Calculated properties

| Crystal | Symmetry | System | Theory | Remark | Result |
|---|---|---|---|---|---|
| Ba1 In2 Sb4 | Pnma | - | r²SCAN+rVV10 | - | bulk modulus B0 38 GPa |
| Cmce Ga(001) on R3̄c Ti₂O₃(011̄2), fit 3 | - | - | r²SCAN+rVV10 | - | work of interfacial separation 0.961 J m⁻²; smallest cross-interface atomic separation 2.00 Å; Φ(Ga) − Φ(Ti₂O₃) 1.30 eV |
| Ni1 Sb1 Y1 | P6₃/mmc | - | WC | doubtful: the k-mesh, or the interpolation on it, may be too coarse | density of states within about 0.2 eV of the Fermi energy 0.443 states/eV per atom |
| Mg3 Mo1 N4 | Pmn2₁ | interstitial nitrogen, in equilibrium with the phases into which the crystal would decompose | r²SCAN with HSE06 band edges | further charges may be stable | E_form (EF at midgap) 3.70 eV |
| Mg1 S1 | R3m | - | DFT (PBEsol) | - | single-crystal elastic constant C33 85.22 GPa; single-crystal elastic constant C44 16.88 GPa; Poisson's ratio (Voigt–Reuss–Hill average) 0.360; polycrystalline longitudinal sound velocity 6.301 km s⁻¹; polycrystalline transverse sound velocity 2.950 km s⁻¹; Debye temperature from elastic constants 350.1 K |
| FeRhPd2 | P4mm | - | r2SCAN meta-GGA | - | hyperbolic spectral bandwidth Δ(ħω) 0.00 eV; mean imaginary dielectric constant ε₂ due to interband transitions at wavelengths of 800 to 2500 nm 49 |
| UAu2Al | Pnma | (010) surface, ending in half a plane of UAl over Au | r2SCAN meta-GGA | - | mean of the two principal surface stresses (tension positive) 0.7 N/m |
| Cd5 Cs4 Pd1 S8(001) surface | C2 | - | r²SCAN+rVV10 | - | surface formation energy 0.26 J m⁻² |
| TlVO₂(SO₄)·3H₂O | P2₁ | - | r2SCAN meta-GGA | - | theoretical smallest valence-to-conduction band separation at the same k-point 3.04 eV; theoretical band gap in the presence of spin-orbit coupling 2.97 eV |
| Ir1 Mo1 Zr2 | Fm3̄m | - | r2SCAN meta-GGA | metallic, and in good metals electrons carry most of the heat | Pugh ratio (K/G) 2.32; longitudinal wave velocity 5.19 km s⁻¹; transverse elastic wave velocity vt 2.71 km s⁻¹; vm 3.04 km s⁻¹; characteristic Debye temperature Θ 346 K; minimum lattice thermal conductivity 0.86 W m⁻¹ K⁻¹ |
| Ba4 Nb3 O12 Zn1 | Im3̄m | - | r2SCAN meta-GGA | - | perceptual lightness L* 44; a* coordinate in CIELAB color space -2; CIE 1976 b* coordinate -6; C*ab 6 |
| K2 Mo1 O9 P2 | C2/c | at 300 K | r2SCAN meta-GGA | - | 50% thermal conductivity accumulation frequency at 100 nm grain size 41 cm^-1; 90% thermal conductivity accumulation frequency at 100 nm grain size 247 cm^-1 |
| Ga1 Mg1 Mn1 O4 | P4₁22 | - | r²SCAN+U shifted to the HSE06 gap | - | long-wavelength index of refraction 1.91; high-frequency relative permittivity 3.64; refractive index at a wavelength of 589 nm 1.95; zero-frequency electronic birefringence Δn(0) 0.162; refractive-index anisotropy at 589 nm 0.182; Abbe no. 31 |
| Al1 Ca2 Zn2 | Immm | - | r2SCAN meta-GGA | - | elastic stiffness constant C11 120 GPa; elastic stiffness constant C12 32.3 GPa; elastic stiffness constant C13 12.6 GPa; elastic stiffness constant C22 79.6 GPa; elastic stiffness constant C23 29.1 GPa; elastic stiffness constant C33 89.0 GPa |
| Fe1 Mn1 | P4/mmm | - | r2SCAN meta-GGA | - | ħω_p 3.82 eV; square root of the mean-square Fermi velocity 4.16 ×10⁵ m/s; ρ0 × λ 15.2 ×10⁻¹⁶ Ω m²; ħω_p,min 3.20 eV; max. plasma freq. 4.10 eV; ρλ product along the best axis 13.5 ×10⁻¹⁶ Ω m² |
| Cl5 Pu1 Tl1 | C2/c | - | r²SCAN+U | - | atomic volume 33.9 Å³ per atom |
| P2 V1 | C2/m | - | r2SCAN meta-GGA | - | atomic volume 13.6 Å³ per atom |
| NbFeRh14 | P4/mmm | - | r2SCAN meta-GGA | - | E_f -0.15 eV/atom |
| a-ZnO-SnO₂ (molar ratio 56:44) | - | - | r²SCAN+rVV10 | a learned potential made the glass | volumetric mass density 6.145 g/cc; Young modulus 109.650 GPa; mean cationic coordination number ⟨CN⟩ 4.976; average nearest-neighbor bond length 2.031 Å; energy of formation -1.668 eV/atom |
| Cu1 O3 Si1 | Pmma | double counting: following, bands: pbesol, kelvin: 600 | PBEsol+DMFT at 600 K, paramagnetic | - | maximum single-axis long-lived local moment of the paramagnetic phase from DMFT 0.87 μB; maximum instantaneous local moment along a single axis (DMFT) 0.94 μB |
| Bi2 I2 S1 Se1 | Pm | - | r²SCAN+rVV10 shifted to the HSE06 gap | - | index of refraction at 15° to the a-axis for a wavelength of 589 nm 3.11; index of refraction at 589 nm for light polarized 12° from the c-axis 3.41; refractive index nb at 589 nm 3.51 |
| chalcopyrite CdSiAs2 | I-42d | - | PBEsol+D3 | - | atomic volume 23.1 Å³ per atom |
| Bi1 Ge2 Te3 Y6 | C2/m | - | r²SCAN+rVV10 | - | worst-axis ρ0λ 49.9 ×10⁻¹⁶ Ω m² |
| Ag2 B1 F1 O2 | Cmcm | n-type carriers | r²SCAN with spin–orbit coupling | - | thermopower at 900 K for a doping level of 1e+18 cm⁻³ -610 μV/K; thermopower at 900 K for a doping level of 1e+19 cm⁻³ -412 μV/K; thermopower at 900 K for a doping level of 1e+20 cm⁻³ -221 μV/K; thermopower at 900 K for a doping level of 1e+21 cm⁻³ -74 μV/K |
| Li5Fe5Cr2O12 | C2 | - | r²SCAN+U | - | ρ_calc 4.68 g/cc; energy above the convex hull of competing phases 30 meV atom⁻¹ |
| α-quartz SiO₂ | P3₂21 | defect pair of carbon at the silicon position and interstitial oxygen | r2SCAN meta-GGA | the host may rearrange around C_Si–O_i(+2) | (2+/1+) level relative to the valence band maximum -0.23 eV |
| Hf3CuZn3 | Imm2 | - | r2SCAN meta-GGA | - | Fermi-level density of states 0.78 per eV per atom |
| AuRhO2 | P63/mmc | at 300 K | r2SCAN meta-GGA | - | lattice thermal conductivity κL 74 W m⁻¹ K⁻¹; isotopically pure κph 74 W m⁻¹ K⁻¹; lattice thermal conductivity κL for 100 nm grains 31 W m⁻¹ K⁻¹; thermal diffusivity of the lattice 30 mm²/s; volumetric heat capacity at constant volume 2.49 MJ/(m³ K); anharmonic linewidth/frequency (heat-capacity-weighted, %) 0.43 |
| B1 F4 Tl1 | Pnma | hole carriers | r²SCAN with spin–orbit coupling | - | thermopower at 600 K for a doping level of 1e+18 cm⁻³ 806 μV/K; thermopower at 600 K for a doping level of 1e+19 cm⁻³ 608 μV/K; thermopower at 600 K for a doping level of 1e+20 cm⁻³ 411 μV/K; thermopower at 600 K for a doping level of 1e+21 cm⁻³ 222 μV/K |
| Cu3 F12 Rb2 Zn1 | R3̄m | - | HSE06 hybrid DFT | - | theoretical bandgap Eg for a single spin orientation 1.95 eV |
| Sc3NiAl2 | P4/mmm | - | r2SCAN meta-GGA | - | reflectance at 450 nm 47 %; reflectance at 550 nm 52 %; reflectance at 633 nm 53 %; reflectance at 650 nm 53 % |
| KNa2CdBiO | Cmcm | (130) surface | r²SCAN+rVV10 | - | surface formation energy 0.39 J m⁻² |